Simulation summary

At the r2SCAN + SOC level, Zn2Sn2As3N in C2 (remark: The undoped crystal's own electrons and holes change the coefficient by 10 μV/K or more up to 10¹⁹ per cm³ at 300 K, up to 10²⁰ at 600 K and up to 10²⁰ at 900 K, and the second set's often at heavier doping and lower temperature too. Those values, of which some even have their sign reversed, hang on the gap, and on giving electrons and holes the same relaxation time. r2SCAN usually makes a gap too narrow. HSE06 gives these bands a gap of 0.27 eV) shows a ni(300 K) of 1e+18 cm⁻³, a ni(600 K) of 4.3e+18 cm⁻³ and a ni(900 K) of 1.1e+19 cm⁻³.
At the r2SCAN + SOC level, ScAgSn in P-62m (remark: The undoped crystal's own electrons and holes change the coefficient by 10 μV/K or more up to 10²¹ per cm³ at 300 K, up to 10²¹ at 600 K and up to 10²¹ at 900 K, and the second set's often at heavier doping and lower temperature too. Those values, of which some even have their sign reversed, hang on the overlap, and on giving electrons and holes the same relaxation time. r2SCAN can close a real gap. HSE06 gives these bands no gap) shows a ni(300 K) of 4.7e+20 cm⁻³, a ni(600 K) of 5.4e+20 cm⁻³ and a ni(900 K) of 6.6e+20 cm⁻³.
At the r2SCAN + SOC level, MgHg2S3 in Imm2 (remark: The undoped crystal's own electrons and holes change the coefficient by 10 μV/K or more up to 10¹⁸ per cm³ at 900 K, and the second set's often at heavier doping and lower temperature too. Those values hang on the gap, and on giving electrons and holes the same relaxation time. r2SCAN usually makes a gap too narrow. HSE06 gives these bands a gap of 1.53 eV) shows a ni(600 K) of 2.2e+15 cm⁻³ and a ni(900 K) of 1e+17 cm⁻³.
According to HSE06 + SOC, PdRuSb2Zr2 in No. 122 has a ni(600 K) of 1.7e+15 cm⁻³ and a ni(900 K) of 1.6e+17 cm⁻³.
According to r2SCAN + SOC, Mg2ZnP2 in P3m1 has a ni(900 K) of 2.4e+16 cm⁻³.
According to r2SCAN + SOC, BiCuP2Se6 in R-3 (remark: The undoped crystal's own electrons and holes change the coefficient by 10 μV/K or more up to 10¹⁸ per cm³ at 900 K, and the second set's often at heavier doping and lower temperature too. Those values hang on the gap, and on giving electrons and holes the same relaxation time. r2SCAN usually makes a gap too narrow) has a ni(900 K) of 1.5e+17 cm⁻³.
According to r2SCAN + SOC, CuK2S4V in No. 70 (remark: The undoped crystal's own electrons and holes change the coefficient by 10 μV/K or more up to 10¹⁸ per cm³ at 900 K, and the second set's often at heavier doping and lower temperature too. Those values hang on the gap, and on giving electrons and holes the same relaxation time. r2SCAN usually makes a gap too narrow. HSE06 gives these bands a gap of 2.29 eV) has a ni(900 K) of 1.3e+17 cm⁻³.
At the HSE06 + SOC level, PtSSe in No. 156 shows a ni(300 K) of 2.9e+14 cm⁻³, a ni(600 K) of 2.8e+17 cm⁻³ and a ni(900 K) of 4e+18 cm⁻³.